Computed values

When lanthanum oxide bromide (P4/nmm) is calculated with r²SCAN+D3, the unit cell volume (Z = 2) is 127.6 Å³.